DFT results

zirconium silicate (110) [I4₁/amd] covered by magnesium(101̄1) [P6₃/mmc] | r2SCAN+rVV10 with HSE06 band edges (remark: this method failed a lab check: a barrier's change between two metals on one substrate) | Schottky barrier to the conduction band 1.24 eV | Schottky barrier to the valence band 5.25 eV
Li₂TeO₄ in P4₁22 | r2SCAN | ΔE_hull 0.0 meV atom⁻¹ | E_coh per atom 4.08 eV/atom | theoretical density 4.51 g cm⁻³ | energy of formation including the spin-orbit interaction -1.670 eV/atom; vs experiment: density = 4.48 g/cm³ (tetragonal, distorted inverse spinel, measured density)
AcP in P6₃/mmc, temperature: 300 | Boltzmann equation in r2SCAN | average phonon broadening relative to mode frequency at 300 K from the BTE with the r2SCAN functional 2.20 % | fraction of the phonon thermal conductivity carried by interband tunneling at 300 K (r2SCAN BTE) 5.00 %
Mg2ZnSn2 in Ibam | r2SCAN | L* 84 | a* -4 | b* value -6 | colour coordinate C* (CIELAB) 7